Simulation summary

tetragonal MgSnN2 in I-42d, #122, N_Sn / r2SCAN with HSE06 band edges / ZPL position for hole capture by a center of charge 0 2.02 eV / structural relaxation energy after a defect of charge 0 captures a hole 0.45 eV / average phonon energy ⟨ħω⟩ for hole trapping at a defect of charge 0 61 meV / S (Huang–Rhys, lower bound) for h⁺ capture at q = 0 7.5 / classical hole capture barrier (q = 0) 1.34 eV / luminescence band maximum for radiative capture of a hole by the defect with charge 0 1.56 eV
orthorhombic Rb2CuTaSe4 in Fddd, #70 / r2SCAN+rVV10 / bulk/shear modulus ratio 2.27 / longitudinal wave velocity 2.61 km/s / shear-wave speed cs 1.37 km/s / mean sound speed 1.54 km/s / ΘD 147 K / minimum lattice thermal conductivity κ_min 0.31 W m-1 K-1
monoclinic CdSn3I6Br2 in C2/m, #12 / r2SCAN+rVV10 / dNN(Cd–I) 2.98 Å / dNN(Sn–Br) 2.98 Å
NiSi2 (110)/Ca3AsN (100) interface / r2SCAN+rVV10 (remark: this method failed a lab check: work of separation) / work of interfacial separation 0.98 J m-2
orthorhombic RuTe2 / r2SCAN / thermal pressure coefficient along the a axis at 300 K 2.6 MPa/K / thermal pressure coefficient along the b axis at 300 K 2.8 MPa/K / compressive thermal stress along c per unit temperature rise in a fixed cell at 300 K 2.3 MPa/K
orthorhombic Ca2NiAu in Amm2, #38 / r2SCAN / number of 3d electrons per nickel atom in filled states 9.2 / centroid of the occupied Ni 3d PDOS (EF = 0) -1.10 eV / number of 5d electrons per gold atom in filled states 9.8 / centroid of the occupied Au 5d PDOS (EF = 0) -5.02 eV
trigonal SrAl2Si2 in P-3m1, #164 / r2SCAN / number of 3p electrons per aluminum atom in filled states 2.0 / centroid of the occupied Al 3p PDOS (EF = 0) -4.38 eV / number of 3p electrons per silicon atom in filled states 3.5 / centroid of the occupied Si 3p PDOS (EF = 0) -2.61 eV
Ba2Nb5O9 (001)/Ni3P (110) interface / r2SCAN+rVV10 / work of interfacial separation 1.56 J m-2 / shortest interatomic distance across the interface 2.03 Å / ΔΦ (Ba2Nb5O9 relative to Ni3P) -1.61 eV
rhombohedral Li5InSn (01-12) surface in R3m, #160 / r2SCAN / specific surface energy 0.69 J m-2
orthorhombic Bi3AsS6 in Cmc2_1, #36, conduction electrons / r2SCAN + spin-orbit coupling (remark: The undoped crystal's own electrons and holes change the coefficient by 10 μV/K or more up to 10¹⁸ per cm³ at 900 K, and the second set's often at heavier doping and lower temperature too. Those values hang on the gap, and on giving electrons and holes the same relaxation time. r2SCAN usually makes a gap too narrow. HSE06 gives these bands a gap of 1.38 eV) / thermoelectric power (TEP) at 900 K with doping of 1e+18 per cubic centimetre -329 uV/K / thermoelectric power (TEP) at 900 K with doping of 1e+19 per cubic centimetre -510 uV/K / thermoelectric power (TEP) at 900 K with doping of 1e+20 per cubic centimetre -322 uV/K / thermoelectric power (TEP) at 900 K with doping of 1e+21 per cubic centimetre -123 uV/K
Ti2MoAl2 in C2/m / r2SCAN / reflectivity at 450 nm 54 % / reflectivity at 550 nm 57 % / reflectivity at 633 nm 57 % / reflectivity at 650 nm 57 %
Cs3InO3 in P21/c / HSE06 / calculated band gap Eg 3.65 eV
monoclinic AgAuF5 in C2/c, #15 / r2SCAN+rVV10 / dNN(Au–F) 1.93 Å / dNN(Ag–F) 2.05 Å
trigonal InGeO3 in P-31m, #162, V_O, in the growth that favours it most / r2SCAN with HSE06 band edges / formation energy for EF in the middle of the band gap 1.26 eV
tetragonal ZrTiCo2Cu2In2 in P-4m2, #115, +0.8% biaxial strain in the (110) plane / HSE06 / cell volume per atom 15.0 Å³ per atom
monoclinic Ba2MgCaSe4 in P2/m, #10 / HISS / calculated lowest direct bandgap 3.014 eV